Calculated properties

Formula  Space group  Method  Result
InGaAl2As2Sb2  C2  DFT (PBE)  unit cell volume 901.0 Å³; number of formula units Z 4
B4RhTa3  Pmmm  DFT (PBE)  unit cell volume 87.60 Å³; number of atoms in the cell 8; volume per atom 10.95 Å³
AlCdCuTe3  Cm  DFT (r2SCAN)  unit cell volume (Z = 2) 358.0 Å³; volume per atom 29.83 Å³
AuCl6HgTl2  C2/m  r²SCAN+rVV10  unit cell volume (Z = 2) 564.4 Å³
GaF3  R-3c  r²SCAN+rVV10  unit cell volume (hexagonal axes) 267.1 Å³; number of formula units Z 6; volume per atom 11.13 Å³
HfScZr6  Amm2  MACE-MPA-0 (machine-learned potential)  unit cell volume 371.6 Å³; number of atoms in the cell 16; volume per atom 23.22 Å³
Al5As4N  Imm2  DFT (PBEsol)  unit cell volume (Z = 2) 393.4 Å³
BrNSi  Pca2_1  r²SCAN+D4  unit cell volume 226.8 Å³; number of formula units Z 4
Ba2Na2O2S4U  P-1  PET-MAD-S 1.6 (machine-learned potential)  unit cell volume 257.4 Å³; number of formula units Z 1
C2CsNaPt  P3m1  DFT (r2SCAN)  unit cell volume 127.6 Å³; number of formula units Z 1
LuMgInGa  Pmmm  DFT (PBEsol)  unit cell volume 82.44 Å³; number of formula units Z 1
CoGeNb  P6_3mc  optB86b-vdW  unit cell volume 87.84 Å³; number of atoms in the cell 6; volume per atom 14.64 Å³
Ni5Al7  Amm2  MACE-MPA-0 (machine-learned potential)  unit cell volume 313.4 Å³; number of atoms in the cell 24
Ge2STe  R3m  r²SCAN+rVV10  unit cell volume (hexagonal axes, 12 atoms) 284.4 Å³
BaCuO5Os  C2/c  DFT (r2SCAN)  unit cell volume (Z = 4) 437.1 Å³; volume per atom 13.66 Å³
MoO3-II  P21/m  r²SCAN+rVV10  unit cell volume 98.41 Å³; number of atoms in the cell 8
LaO4V  I4_1/a  hybrid DFT (HSE06)  unit cell volume (24 atoms) 321.1 Å³; volume per atom 13.38 Å³
La3AgO  Cmcm  r²SCAN+rVV10  unit cell volume (Z = 4) 505.4 Å³
rock-salt LiCl  Fm-3m  r²SCAN+D3(BJ)-ATM  unit cell volume 130.6 Å³; number of formula units Z 4
O6SeSr2Zn  Fm-3m  DFT (PBEsol)  unit cell volume (40 atoms) 462.2 Å³; volume per atom 11.56 Å³
Hf3S8Sn  P-3m1  r²SCAN+D3(BJ)  unit cell volume (Z = 1) 272.0 Å³
Au3Zn13  Amm2  DFT (r2SCAN)  unit cell volume (32 atoms) 472.6 Å³
Au2Se3Si  Imm2  DFT (PBEsol)  unit cell volume 284.3 Å³; number of atoms in the cell 12
O6SnTi2  P-31m  hybrid DFT (HSE06)  unit cell volume 96.03 Å³; number of formula units Z 1
BaV2O6·H2O  P2_12_12_1  DFT (r2SCAN)  unit cell volume 650.9 Å³; number of atoms in the cell 48; volume per atom 13.56 Å³
HfO8Ti3  C2/m  GFN1-xTB (tight binding)  unit cell volume 232.7 Å³; number of atoms in the cell 24
F8HfLi2Sr  I-4  DFT (r2SCAN)  unit cell volume (Z = 2) 290.4 Å³; volume per atom 12.10 Å³
Mg2Rh3Si  R-3m  DFT (r2SCAN)  unit cell volume (hexagonal axes, 18 atoms) 274.3 Å³
10H-SZn  -  DFT (r2SCAN)  unit cell volume 391.6 Å³; number of atoms in the cell 20
Ru4Ti3Zn  R-3m  DFT (PBEsol)  unit cell volume (hexagonal axes, Z = 3) 332.2 Å³; volume per atom 13.84 Å³
FOTl  Fddd  DFT (PBE)  unit cell volume 689.8 Å³; number of formula units Z 16; volume per atom 14.37 Å³
AlRuTa  Imma  PET-OMat-S (machine-learned potential)  unit cell volume 185.2 Å³; number of atoms in the cell 12